Computed values

Hf₃SiO₈ (space group #215), neutral Si vacancy defect, Si-rich; DFT (r2SCAN); defect formation energy 13.2 eV
Ca₃MgO₄ (space group #65), Li-for-Mg substitution; r2SCAN with HSE06 band edges (remark: further charges may be stable); zero phonon line (electron capture at charge 0) 4.81 eV; relaxation energy (electron capture at charge 0) 1.05 eV; mean phonon energy (electron capture at charge 0) 55 meV; lower bound on the Huang Rhys factor (electron capture at charge 0) 19.2; classical barrier to nonradiative capture (electron capture at charge 0) 3.35 eV; emission peak if radiative (electron capture at charge 0) 3.75 eV